Simulation summary

Crystal & Space group & System & Method & Sommerfeld constant [mJ/(mol K²)] & lab value \\
\hline
Ru1 Ti3 & Fm$\bar{3}$m, cubic & at 10 GPa & PBEsol+DMFT & 21.580 & - \\
Nb1 O1 & R$\bar{3}$m, rhombohedral & constrained to the VO lattice & PBEsol+DMFT & 1.886 & unstrained Nb1 O1 (ordered defect NaCl, Pm-3m): Sommerfeld coefficient = 2.48 mJ/(mol K²) \\
TaRuCoGa & F-43m & +1% biaxial strain in the (111) plane & PBEsol+DMFT & 18.136 & - \\
ScV2B6 & P6/mmm & (10-10) surface, 4.5 Å film & PBEsol+DMFT & 15.750 & - \\